According to phonons alone in PBEsol, at 300 K, KAu2Zn3 (space group P6/mmm) has an electron mean free path at room temperature of 11.2 nm.
At the phonons alone in PBEsol, at 300 K level, In2TaSe2 (indium tantalum selenide) (space group No. 160) shows an electron mean free path at room temperature of 6.3 nm.
At the phonons alone in PBEsol, at 300 K level, tantalum monosulfide (TaS) (space group No. 187) shows an electron mean free path at room temperature of 3.7 nm.
At the phonons alone in PBEsol, at 300 K level, intermetallic Rh2ZnIn (space group No. 225) shows an electron mean free path at room temperature of 39.3 nm.
At the phonons alone in PBEsol, at 300 K level, intermetallic Co3Cu2Be2Al2 (space group No. 107) shows an electron mean free path at room temperature of 24.9 nm.
According to phonons alone in PBEsol, at 300 K, CaNbN2 (calcium niobium nitride) (space group No. 166) has an electron mean free path at room temperature of 1.8 nm.
According to phonons alone in PBEsol, at 300 K, La2ScBi3Te2 (lanthanum scandium bismuth telluride) (space group No. 139) has an electron mean free path at room temperature of 16.9 nm.
At the phonons alone in PBEsol, at 300 K level, LaAlSi2 (lanthanum aluminum silicide) (space group No. 164) shows an electron mean free path at room temperature of 10.1 nm.
At the phonons alone in PBEsol, at 300 K level, intermetallic ThNiAl (space group No. 189) shows an electron mean free path at room temperature of 6.3 nm.
According to phonons alone in PBEsol, at 300 K, intermetallic LiBaPbSn (space group No. 63) has an electron mean free path at room temperature of 5.0 nm.
According to phonons alone in PBEsol, at 300 K, TaRh2Ir (space group P4/mmm) has an electron mean free path at room temperature of 15.3 nm.
According to phonons alone in PBEsol, at 300 K, Li2CuSi2 (lithium copper silicide) (space group No. 141) has an electron mean free path at room temperature of 15.3 nm.
At the phonons alone in r²SCAN, at 300 K level, intermetallic ScWTcOs (space group No. 129) shows an electron mean free path at room temperature of 40.5 nm.
According to phonons alone in PBEsol, at 300 K, LaPd2Si2 (lanthanum palladium silicide) (space group No. 139) has an electron mean free path at room temperature of 7.1 nm.
According to phonons alone in PBEsol, at 300 K, intermetallic NbMo (space group No. 221) has an electron mean free path at room temperature of 15.8 nm.
At the phonons alone in PBEsol, at 300 K level, Tl2TaNbSe4 (space group P-6m2) shows an electron mean free path at room temperature of 8.6 nm.
According to phonons alone in PBEsol, at 300 K, BaCdSi (barium cadmium silicide) (space group No. 194) has an electron mean free path at room temperature of 10.3 nm.
According to phonons alone in PBEsol, at 300 K, PbNbSe2 (lead niobium selenide) (space group No. 187) has an electron mean free path at room temperature of 8.2 nm.
At the phonons alone in PBEsol, at 300 K level, Zr3Ti3NiTe2 (space group P-62m) shows an electron mean free path at room temperature of 3.8 nm.
At the phonons alone in PBEsol, at 300 K level, intermetallic ScZrCd (space group No. 107) shows an electron mean free path at room temperature of 5.7 nm.
According to phonons alone in PBEsol, at 300 K, SrLaSe2 (strontium lanthanum selenide) (space group No. 129) has an electron mean free path at room temperature of 8.3 nm.
According to phonons alone in PBEsol, at 300 K, intermetallic Lu2RhIr (space group No. 225) has an electron mean free path at room temperature of 44.7 nm.
At the phonons alone in PBEsol, at 300 K level, intermetallic RuIr (space group No. 187) shows an electron mean free path at room temperature of 7.0 nm.
At the phonons alone in PBEsol, at 300 K level, 1T-platinum ditelluride shows an electron mean free path at room temperature of 10.2 nm.